| Formula | Symmetry | System | Theory | Remark | Result |
|---|---|---|---|---|---|
| monoclinic Rb3Ag2PuCl9 | C2/m, #12 | - | r2SCAN+rVV10 | - | absolute local spin moment on Pu including SOC 3.91 Bohr magnetons |
| trigonal ScNb3Sn2C2 | P3m1, #156 | - | r²SCAN | - | ε2 at 0.5 eV excluding the intraband (Drude) term 79; ε2 at 0.75 eV excluding the intraband (Drude) term 40; ε2 at 1 eV excluding the intraband (Drude) term 30; ε2 at 1.25 eV excluding the intraband (Drude) term 28; ε2 at 1.5 eV excluding the intraband (Drude) term 20; ε2 at 2 eV excluding the intraband (Drude) term 19 |
| monoclinic CuCr3(PO4)4 | Pm, #6 | at 300 K | r2SCAN+U | - | κL along a in a single 100 nm grain 6.4 W/(m·K); κL along b in a single 100 nm grain 7.0 W/(m·K); κL along c in a single 100 nm grain 5.4 W/(m·K) |
| W2SnS6 | P3m1 | - | rSCAN | - | calculated bandgap 0.00 eV |
| monoclinic Sc8ZnGa2 | C2/m, #12 | - | r²SCAN | - | net magnetic moment μ 0.00 Bohr magnetons per atom |
| Pm-3m ScAl3(110) on P-4m2 InGaAs2(112) [zincblende (110)] | - | - | r2SCAN+rVV10 | - | minimum atom–atom distance between film and substrate 2.57 Å; interface dipole barrier -1.05 eV |
| monoclinic ScPaTe4 | C2/m, #12 | - | r2SCAN+rVV10 shifted to the HSE06 gap | - | long-wavelength limit of the optical refractive index n∞ 3.08; high-frequency dielectric constant 9.51; refractive index n (λ = 589 nm) 4.01; static electronic birefringence 0.438; double refraction for 589 nm light 0.955; direct optical absorption onset E_onset at 1 μm⁻¹ 1.76 eV |
| trigonal SrV2PdO8 | P-3, #147 | - | GGA-PBEsol | - | minimum optical phonon frequency ω_min at the Γ point (imaginary modes negative) 41.11 1/cm; mean clamped-ion dielectric constant 5.899; n∞ (orientational average) 2.429; optical anisotropy Δn (ne − no) -0.265 |
| Sr3CaSn2O8 | Pm | - | GGA-PBEsol | - | speed of sound (longitudinal, polycrystalline) 5.842 km s⁻¹; polycrystalline shear wave velocity 3.173 km s⁻¹; elastic-constant Debye temperature TD 435.0 K |
| wurtz-kesterite Li2ZnSnSe4 | - | Li-on-Zn antisite defect | r2SCAN with HSE06 band edges | - | PL band width W(300 K) for electron capture by the 0 state 0.34 eV |
| hexagonal V4C2SbAs | P-6m2, #187 | - | r2SCAN+SOC | - | magnetic anisotropy energy density 0.33 MJ/m³; MCA energy 0.11 meV per magnetic atom |
| Cs2NiMoSe4 | Fddd | - | HSE | - | calculated bandgap 1.36 eV |
| orthorhombic CaMg2WN4 | Pmn21, #31 | - | r²SCAN | - | largest squared coupling factor of the longitudinal thickness mode 9.2 %; maximum longitudinal piezoelectric strain coefficient 15.0 pC/N; maximum longitudinal piezoelectric stress coefficient 1.18 C/m2; maximum effective transverse piezoelectric coefficient e31,f 1.35 C/m2; maximum longitudinal piezoelectric voltage coefficient 127.7 mV m/N; maximum energy harvesting figure of merit e31,f²/ε 17.6 GPa |
| cubic SrPbFeBiO6 | F-43m, #216 | - | vdW-DF | not the ground state; doubtful: it includes the strain energy of another functional's geometry | enthalpy of formation -1.58 eV per atom |
| Pmc21 AlGaN2(110) [wurtzite (10-10)] on R-3m RbNdO2(0001) | - | - | r2SCAN+rVV10 | - | work of separation 0.261 J m⁻²; minimum atom–atom distance between film and substrate 3.23 Å; interface dipole barrier 1.36 eV |
| Ir7Sn4B3 | P63/m | - | r²SCAN | - | bulk modulus K 215 GPa |
| Ta4Ge | C2 | - | r²SCAN | - | enthalpy of formation -0.18 eV per atom |
| amorphous In48Ga36Sn16 oxide | - | - | r2SCAN+rVV10 | a learned potential made the glass | vibrational specific heat (harmonic, T = 500 K) 0.464 J g⁻¹ K⁻¹; vibrational specific heat (harmonic, T = 600 K) 0.479 J g⁻¹ K⁻¹ |
| triclinic Na3CoO3 | P-1, #2 | - | r2SCAN+U | - | root-mean-square displacement of Na along one axis at 0 K 0.065 Å; root-mean-square displacement of Co along one axis at 0 K 0.042 Å; root-mean-square displacement of O along one axis at 0 K 0.062 Å |
| monoclinic Au2ZnGa8 | C2/m, #12 | - | r²SCAN | - | mean atomic volume 18.8 Å³ per atom |
| tetragonal Sn3Ge5 | P-4m2, #115 | -1.5% biaxial strain in the (110) plane | HISS | - | strain energy per atom 4.665 meV/atom; mean in-plane normal stress in the tension-positive convention -1.906 GPa |
| monoclinic Cs2Cd2Po2S | C2/m, #12 | - | HSE | - | calculated bandgap 1.81 eV |
| trigonal MgHgNiF6 | P-31c, #163 | - | r2SCAN+U | - | ab-plane effective electron mass 0.58 m_e; electron m* (∥ c) 0.56 m_e |
| orthorhombic AgAlP2S6 | Fdd2, #43 | Br on the S site, site 16b at 0.02 0.24 0.5, in the growth that favours it most | r2SCAN with HSE06 band edges | further charges may be stable | ΔEf(q = +1) with the Fermi energy at the VBM 0.00 eV; ΔEf(q = 0) with the Fermi energy at the VBM 1.77 eV; ΔEf(q = -1) with the Fermi energy at the VBM 3.45 eV |
| orthorhombic GeS | Pnma | - | r2SCAN+rVV10 | - | heat capacity per unit mass at room temperature 0.444 J g⁻¹ K⁻¹ |
| cubic ZrAgZn4 | F-43m, #216 | - | r²SCAN | - | theoretical density 8.017 g cm⁻³; nearest-neighbor distance averaged over all atoms 2.701 Å; lattice parameter a 7.253 Å; mean bond length between the Zn site and its 6 nearest neighbours 2.564 Å |
| monoclinic SrBeGe2O6 | C2/c, #15 | - | r²SCAN | - | hole effective mass at 14 degrees from the direction perpendicular to the bc plane 3.6 m_e; hole effective mass along b 6.7 m_e; hole mass 14° off the c-axis 7.7 m_e |
| Pd2PtAg5 | Pbam | - | r²SCAN | - | Pd 4d contribution to N(EF) in states per eV per Pd atom 0.36; Pt 5d contribution to N(EF) in states per eV per Pt atom 0.62; Ag 4d contribution to N(EF) in states per eV per Ag atom 0.054 |
| Ho(10-11)/YF3(010) interface | - | - | r2SCAN+rVV10 | - | minimum atom–atom distance between film and substrate 2.22 Å; interface dipole barrier 0.336 eV |
| orthorhombic CoPtB | Fdd2, #43 | - | r²SCAN | - | electronic density of states N(EF) with SO coupling 0.49 per eV per atom; cohesive energy including spin-orbit coupling 5.45 eV per atom |
| wulfenite (lead(II) molybdate) | I41/a, #88 | wavelength: 589 | HSE06 with independent particles | - | α_HSE06(589 nm) 0 per μm; ε∞ (HSE06-IPA) 4.87; Abbe number from the HSE06 band structure 19.0 |
| Sr4PtAg3 | Pmm2 | - | r²SCAN | - | ρλ along the worst axis 33.6 ×10⁻¹⁶ Ω m² |